body-centered cubic potassium metal was studied in DFT (PBEsol), where its density equals 0.916 g/cm3, its average nearest-neighbour interatomic distance equals 4.515 angstrom, its lattice parameter a equals 5.214 angstrom and its average distance from the K site to its 8 nearest neighbors equals 4.515 angstrom. When it is measured, the density is 0.86 g/cm³ (bcc) and a = 5.247 Å (bcc). Within r2SCAN+rVV10, K2PdCl5 (P4/mmm, no. 123) (nonmagnetic calculation) is found to have a density of 2.80 g/cm3 and an E_coh of 3.12 eV atom⁻¹. Within DFT (LDA), SrMgSi (P4/nmm, no. 129) is found to have a density of 3.19 g/cm3 and an electronic DOS g(EF) of 0.08 per eV per atom. Cs2PtHgCd (Immm, no. 71) was studied in DFT (r2SCAN), where its density equals 7.49 g/cm3, its E_coh equals 1.95 eV atom⁻¹ and its electronic DOS g(EF) equals 0.389 per eV per atom. Y4FeGa12 (Im-3m) was studied in DFT (PBE), where its density equals 6.50 g/cm3, its energy above the lowest-energy combination of other phases equals -2 meV atom⁻¹, its E_coh equals 3.66 eV atom⁻¹ and its electronic DOS g(EF) equals 0.42 per eV per atom. sodium cuprate(III) (C2/m, no. 12) was studied in DFT (r2SCAN), where its density equals 4.32 g/cm3 and its E_coh equals 3.82 eV atom⁻¹. TiTaNb2C4 (I-4m2) was studied in DFT (PBEsol), where its density equals 8.942 g/cm3, its average nearest-neighbour interatomic distance equals 2.185 angstrom, its lattice parameter a equals 4.416 angstrom, its c-axis lattice parameter equals 8.810 angstrom and its average distance from the Ti site to its 6 nearest neighbors equals 2.194 angstrom. Within DFT (r2SCAN), NaSnBi (P6_3mc, no. 186) is found to have a density of 5.82 g/cm3, an energy above the lowest-energy combination of other phases of 24 meV atom⁻¹ and an electronic DOS g(EF) of 0.096 per eV per atom. Y3PbB (Pm-3m, no. 221) was studied in DFT (r2SCAN), where its density equals 6.28 g/cm3, its energy above the lowest-energy combination of other phases equals 30 meV atom⁻¹, its E_coh equals 4.83 eV atom⁻¹ and its electronic DOS g(EF) equals 0.25 per eV per atom. Within DFT (PBE), hexagonal vanadium diboride is found to have a density of 5.12 g/cm3, an E_coh of 6.71 eV atom⁻¹ and an electronic DOS g(EF) of 0.42 per eV per atom. In the lab, VB2 (P6/mmm) shows a density of 5.05 g/cm³ and a cohesive energy of 6.43 eV per atom (hexagonal, atomization energy from thermochemical data at 298 K). Sc3Fe8Al (P3m1, no. 156) was studied in DFT (r2SCAN), where its density equals 5.94 g/cm3, its energy above the lowest-energy combination of other phases equals 43 meV atom⁻¹, its E_coh equals 4.56 eV atom⁻¹ and its electronic DOS g(EF) equals 0.60 per eV per atom. Within DFT (r2SCAN), Lu3SnN (Pm-3m, no. 221) is found to have a density of 10.92 g/cm3, an energy above the lowest-energy combination of other phases of 98 meV atom⁻¹, an E_coh of 5.33 eV atom⁻¹ and an electronic DOS g(EF) of 0.56 per eV per atom. BaRu2Sn2 (Fddd, no. 70) was studied in DFT (r2SCAN), where its density equals 7.59 g/cm3, its energy above the lowest-energy combination of other phases equals 150 meV atom⁻¹, its E_coh equals 4.50 eV atom⁻¹ and its electronic DOS g(EF) equals 0.12 per eV per atom. LaSc2AcO6 (Pmc2_1, no. 26) was studied in DFT (PBE), where its density equals 6.62 g/cm3, its energy above the lowest-energy combination of other phases equals 4 meV atom⁻¹ and its E_coh equals 6.99 eV atom⁻¹. Within DFT (r2SCAN), PtGaAl (P4/nmm) is found to have a density of 9.36 g/cm3, an energy above the lowest-energy combination of other phases of 1 meV atom⁻¹, an E_coh of 4.85 eV atom⁻¹ and an electronic DOS g(EF) of 0.36 per eV per atom. Within r2SCAN+U, potassium hexachloromanganate(IV) (Fm-3m, no. 225) is found to have a density of 2.51 g/cm3. In the lab, it shows a density of 2.56 g/cm³ (K2PtCl6 type, powder, X-ray density).